{"formula": "Fr2TeBr4Cl2", "sg": "I4/mmm", "xc": "HSE", "calculated Eg (direct) [eV]": 3.02, "bandgap calculated with spin–orbit coupling (SOC) [eV]": 2.56, "calculated minimum direct band gap with spin-orbit coupling [eV]": 2.90}
{"formula": "K3NdSi2O7", "sg": "P63/mcm", "xc": "HSE", "remark": "4f levels left out", "calculated Eg (direct) [eV]": 5.12}
{"formula": "Na2TlAg3Br6 (sodium thallium silver bromide)", "sg": "C2/m", "xc": "HSE", "calculated Eg (direct) [eV]": 3.70, "bandgap calculated with spin–orbit coupling (SOC) [eV]": 3.02, "calculated minimum direct band gap with spin-orbit coupling [eV]": 3.55}
{"formula": "Ce2OSBr2", "sg": "Pmc21", "xc": "HSE", "calculated Eg (direct) [eV]": 2.62}
{"formula": "AlSbO4", "sg": "I41md", "xc": "HSE", "calculated Eg (direct) [eV]": 3.46}
{"formula": "bonattite (CuSO4·3H2O)", "xc": "r2SCAN+U", "calculated Eg (direct) [eV]": 2.57}
{"formula": "syngenite K2Ca(SO4)2·H2O", "xc": "HSE", "calculated Eg (direct) [eV]": 7.45, "bandgap calculated with spin–orbit coupling (SOC) [eV]": 7.45}
{"formula": "CsNdS4", "sg": "P4/nbm", "xc": "r2SCAN+rVV10", "remark": "4f levels left out", "calculated Eg (direct) [eV]": 1.66}
{"formula": "RaGdAgSe3 (radium gadolinium silver selenide)", "sg": "Cmcm", "xc": "HSE", "calculated Eg (direct) [eV]": 2.46, "bandgap calculated with spin–orbit coupling (SOC) [eV]": 2.05}
{"formula": "Tl2Zn3RhF12 (thallium zinc rhodium fluoride)", "sg": "C2/m", "xc": "HSE", "calculated Eg (direct) [eV]": 1.70}
{"formula": "La5Al3Ti3O18 (lanthanum aluminum titanium oxide)", "sg": "P-1", "xc": "HSE", "calculated Eg (direct) [eV]": 4.17, "signed distance to the hull of all other phases (positive above) [meV atom⁻¹]": 20}
{"formula": "Li3BP2O8", "sg": "P-1", "xc": "HSE", "calculated Eg (direct) [eV]": 8.28, "bandgap calculated with spin–orbit coupling (SOC) [eV]": 8.28}
{"formula": "α-BaTi(PO4)2", "xc": "HSE", "calculated Eg (direct) [eV]": 4.55, "bandgap calculated with spin–orbit coupling (SOC) [eV]": 4.51, "expt.": "BaTi(PO4)2 (phase not stated): band gap = 3.8 eV (298 K)"}
{"formula": "BaHgP2O7", "sg": "P-1", "xc": "HSE", "calculated Eg (direct) [eV]": 4.03, "bandgap calculated with spin–orbit coupling (SOC) [eV]": 3.93, "calculated minimum direct band gap with spin-orbit coupling [eV]": 3.97}
{"formula": "Bi2WO6", "sg": "Pca21", "xc": "HSE", "calculated Eg (direct) [eV]": 3.52}
{"formula": "C14H18Fe", "sg": "P-1", "xc": "HSE", "calculated Eg (direct) [eV]": 2.87}
{"formula": "orthorhombic KCN", "sg": "Pmmn", "xc": "r2SCAN0", "calculated Eg (direct) [eV]": 8.26}
{"formula": "Rb2Se2O5", "sg": "P1", "xc": "HSE", "calculated Eg (direct) [eV]": 4.97, "bandgap calculated with spin–orbit coupling (SOC) [eV]": 4.88}
{"formula": "K3UTe4", "sg": "P2/c", "xc": "r2SCAN+rVV10", "calculated Eg (direct) [eV]": 0.88, "bandgap calculated with spin–orbit coupling (SOC) [eV]": 0.81}
{"formula": "Li5SbS4", "sg": "Immm", "xc": "HSE", "calculated Eg (direct) [eV]": 2.27, "bandgap calculated with spin–orbit coupling (SOC) [eV]": 1.83, "calculated minimum direct band gap with spin-orbit coupling [eV]": 2.21}
{"formula": "Tl2Sr(CO3)2", "sg": "R-3m", "xc": "HSE", "calculated Eg (direct) [eV]": 4.92}
{"formula": "Pd3V2S8 (palladium vanadium sulfide)", "sg": "Pbam", "xc": "HSE", "calculated Eg (direct) [eV]": 1.13, "bandgap calculated with spin–orbit coupling (SOC) [eV]": 1.04}
{"formula": "La3MoO6 (lanthanum molybdenum oxide)", "sg": "C2", "xc": "r²SCAN", "calculated Eg (direct) [eV]": 1.43}
{"formula": "C13H14BrNO4", "sg": "C2", "xc": "HSE", "calculated Eg (direct) [eV]": 3.80, "bandgap calculated with spin–orbit coupling (SOC) [eV]": 3.77}
{"formula": "Ag3SbBr2Cl6", "sg": "C2/m", "xc": "HSE", "calculated Eg (direct) [eV]": 1.19, "bandgap calculated with spin–orbit coupling (SOC) [eV]": 1.13, "calculated minimum direct band gap with spin-orbit coupling [eV]": 1.18}
{"formula": "x-Ca2SiO4", "sg": "P21/c", "xc": "HSE", "calculated Eg (direct) [eV]": 6.13}
{"formula": "CsIn(SO4)2", "sg": "P-3", "xc": "HSE", "calculated Eg (direct) [eV]": 6.41, "bandgap calculated with spin–orbit coupling (SOC) [eV]": 6.26}
{"formula": "Co2Nb2O7 (cobalt niobium oxide)", "sg": "C2/m", "xc": "HSE", "calculated Eg (direct) [eV]": 3.77}
{"formula": "CsYTiS4 (cesium yttrium titanium sulfide)", "sg": "P21/m", "xc": "HSE", "calculated Eg (direct) [eV]": 3.11, "bandgap calculated with spin–orbit coupling (SOC) [eV]": 3.09}
{"formula": "GeN", "sg": "Cmc21", "xc": "r²SCAN", "calculated Eg (direct) [eV]": 1.31}
{"formula": "Na2Sc2ThTe6 (sodium scandium thorium telluride)", "sg": "C2/m", "xc": "HSE", "calculated Eg (direct) [eV]": 2.17, "bandgap calculated with spin–orbit coupling (SOC) [eV]": 1.26, "calculated minimum direct band gap with spin-orbit coupling [eV]": 2.05}
{"formula": "BiGaO3 (bismuth gallium oxide)", "sg": "R3c", "xc": "HSE", "calculated Eg (direct) [eV]": 4.38}